Calculated properties

1. F5FeZn [P21/c, no. 14]: r2SCAN+U single-crystal elastic constant C46 -3.4 GPa
2. La2O6ScV [P21/c, no. 14]: r2SCAN+U single-crystal elastic constant C44 90.2 GPa, single-crystal elastic constant C55 83.4 GPa, single-crystal elastic constant C66 94.6 GPa, single-crystal elastic constant C15 -8.8 GPa, single-crystal elastic constant C25 -0.4 GPa, single-crystal elastic constant C35 -1.8 GPa